{"compound": "Li4RuH5(001) surface", "space_group": "I4/m", "method": "DFT (PBEsol)", "surface energy [J/m2]": 0.7}